Computed values

| Formula | Symmetry | Theory | Energy above hull [meV/atom] | Cohesive energy [eV/atom] | States at Fermi level [per eV per atom] | Unenhanced Sommerfeld coefficient [mJ/(mol K²)] | Density [g/cm³] |
|---|---|---|---|---|---|---|---|
| BaCaPdGa | R3m | r2SCAN+rVV10 | 93 | 3.51 | 0.78 | 7.40 | 4.46 |
| GaZn3Cu4La2 | P-4m2, No. 115 | r²SCAN | 53 | 3.37 | 0.59 | 13.8 | 7.29 |